DFT results

- antifluorite Rb2O: rev-vdW-DF2 conventional cell volume (12 atoms) 313.1 Å³
- rhombohedral CaAl2ZrO6 (calcium aluminum zirconium oxide) [R32, no. 155]: SevenNet-l3i5 (machine-learned potential) conventional cell volume (hexagonal axes) 302.1 Å³, number of atoms in the cell 30
- monoclinic AgTiF6 (silver titanium fluoride) [C2, no. 5]: r²SCAN+U conventional cell volume (48 atoms) 848.6 Å³
- orthorhombic Ir3RuO8 (iridium ruthenium oxide) [Immm, no. 71]: PET-MAD-S 1.6 (machine-learned potential) conventional cell volume (Z = 2) 254.2 Å³, volume per atom 10.59 Å³
- orthorhombic CaGaAlS4 (calcium gallium aluminum sulfide) [Cmcm, no. 63]: TM (remark: doubtful: the cell isn't fully relaxed) conventional cell volume (Z = 4) 629.8 Å³
- orthorhombic Sr-Pt-Ag compound Sr4PtAg3 [Pmm2, no. 25]: r2SCAN conventional cell volume (Z = 1) 240.8 Å³, volume per atom 30.10 Å³
- orthorhombic Mg3NbN3 (magnesium niobium nitride) [Cmcm, no. 63]: LDA+SOC conventional cell volume 352.9 Å³, number of atoms in the cell 28
- K3CuCr2O8 [P-3m1]: PBE conventional cell volume 214.2 Å³, number of formula units Z 1
- Ga2AlBSb4 [P-42m]: PET-OMAD-S (machine-learned potential) conventional cell volume (Z = 1) 205.3 Å³
- orthorhombic Si2CN4 [Aea2, no. 41]: GFN1-xTB (tight binding) conventional cell volume 400.9 Å³, number of atoms in the cell 28, volume per atom 14.32 Å³
- cubic TaFeAs (tantalum iron arsenide) [F-43m, no. 216]: r2SCAN conventional cell volume (Z = 4) 181.2 Å³
- rhombohedral HgHfO3 (mercury hafnium oxide) [R-3c, no. 167]: vdW-DF2 conventional cell volume (hexagonal axes, Z = 6) 422.5 Å³
- tetragonal CsMn3Br6 (cesium manganese bromide) [I4/mmm, no. 139]: r²SCAN+U+rVV10 conventional cell volume (40 atoms) 1309 Å³
- bcc Si [Im-3m, no. 229]: MS2 conventional cell volume 28.49 Å³, number of atoms in the cell 2
- orthorhombic HfMoNiB2 (hafnium molybdenum nickel boride) [Imm2, no. 44]: r2SCAN conventional cell volume (Z = 2) 111.1 Å³
- Mg5Sc3 [I4/mmm]: MACE-MPA-0 (machine-learned potential) conventional cell volume (Z = 2) 366.5 Å³
- tetragonal Pb2TiMnO6 (lead titanium manganese oxide) [P4/mmm, no. 123]: PET-OMat-S (machine-learned potential) conventional cell volume 122.5 Å³, number of atoms in the cell 10, volume per atom 12.25 Å³
- orthorhombic BaGeO2 [Cmcm, no. 63]: HSE06 conventional cell volume (Z = 4) 321.8 Å³, volume per atom 20.11 Å³
- monoclinic HgTlInSnI4 [Cm, no. 8]: HSE06 conventional cell volume 655.1 Å³, number of formula units Z 2, volume per atom 40.95 Å³
- cubic Sr-Pt compound Sr2Pt [Fm-3m, no. 225]: r2SCAN conventional cell volume (Z = 4) 397.4 Å³
- tetragonal La-Cu-Au-Sn compound La2CuAu3Sn4 [P-4m2, no. 115]: PBEsol conventional cell volume 231.8 Å³, number of formula units Z 1
- hexagonal Zr4GaSnC2 (zirconium gallium tin carbide) [P-6m2, no. 187]: HSE03 conventional cell volume 139.3 Å³, number of atoms in the cell 8
- monoclinic BiSb3W2O12 [Cm, no. 8]: PET-OMAD-S (machine-learned potential) conventional cell volume 491.9 Å³, number of atoms in the cell 36, volume per atom 13.66 Å³
- BaSrGe2O6 [C2/c]: r2SCAN conventional cell volume 632.8 Å³, number of formula units Z 4